According to r²SCAN+rVV10, GaSi2AsTe6 (R3) has a magnetic moment of 0.00 μB/formula unit. According to r2SCAN, monoclinic RuNb₂O₅ (Cm) has a net moment per formula unit of 0.02 μB. At the r2SCAN level, orthorhombic Cs₂ZnClF₃ (Pnma) shows a magnetic moment of 0.00 μB per formula unit. According to r2SCAN, tetragonal Hf₄FeRh₃ (P4/mmm) has a net magnetic moment per f.u. of 0.00 Bohr magnetons. According to HSE06, Li2HgSiO4 (Pmn21) has a net magnetic moment of 0.00 μB/formula unit. According to r²SCAN+rVV10, triclinic In₂SiTe₅ (P-1) has a magnetic moment per formula unit of 0.00 μB. At the PBE level, monoclinic MnP₂GeSe₆ (C2) (remark: another spin order may be lower) shows a total magnetic moment of 5.0 μB/formula unit. At the r²SCAN+rVV10 level, NdThSb2 (I41/amd) (remark: 4f moments left out) shows a magnetic moment of 0.00 μB per formula unit. According to PBE+U, monoclinic Cu₂CrF₅ (C2/c) (remark: another spin order may be lower) has a magnetic moment of 3.00 μB/formula unit. According to r²SCAN+rVV10, tetragonal La₂YP₂ (P4/mbm) has a total spin moment of 0.47 μB per formula unit. At the r2SCAN level, orthorhombic Ni₄Cu₂GaAl (Pmm2) shows a total magnetic moment of 0.00 μB/formula unit. At the HSE06 level, cubic AuNi₇ (Fm-3m) shows a total magnetic moment of 7.29 μB/formula unit. At the r2SCAN level, cubic Sr₂CdPb (Fm-3m) shows a net magnetic moment of 0.00 μB per formula unit. According to r²SCAN-L, tetragonal CrNi₆Sb (P4/mmm) has a total spin moment per formula unit of 2.65 μB. At the PBEsol level, tetragonal Fe₅RhPt₂ (I4/mmm) (remark: another spin order may be lower) shows a magnetic moment of 14.59 μB/formula unit. According to r2SCAN, NaLa2IrO6 (P21/c) (remark: the magnetic order is undecided) has a total magnetic moment of 2.0 μB per formula unit. According to r²SCAN+rVV10, monoclinic SrCaNCl (P2₁/m) has a net magnetic moment per f.u. of 0.00 Bohr magnetons. According to PBE+U, orthorhombic Sr₃Fe₂O₅ (Immm) has a magnetic moment of 0.00 μB per formula unit. According to PBEsol, orthorhombic K₂FeSe₂ (Ibam) (remark: other calculations of this phase find no net moment) has a total magnetic moment of 4.00 μB per formula unit. At the r²SCAN+rVV10 level, rhombohedral Rb₂Ni₉In₁₁ (R-3m) shows a magnetic moment of 0.00 μB per formula unit. According to PBE0, trigonal Mg₃SeS₂ (P-3m1) has a magnetic moment per formula unit of 0.00 μB. According to r²SCAN+rVV10, triclinic C₂₂H₄₂N₄NiO₆ (P-1) has a net moment of 2.00 μB/formula unit. According to r2SCAN, cubic Rh₃S₄ (Fd-3m) has a total magnetic moment of 0.00 μB/formula unit. At the r²SCAN+rVV10 level, tetragonal KPdH₄ (P4/mmm) shows a magnetic moment of 0.00 μB/formula unit.